First-principles data

With r2SCAN+rVV10, we obtain for rhombohedral rubidium sodium indium bromide (RbNa2InBr6) (R3, #146) an energy above the hull (EAH) of 47 meV per atom, a cohesive energy E_c of 2.96 eV per atom and a mass density of 3.77 g/cm³.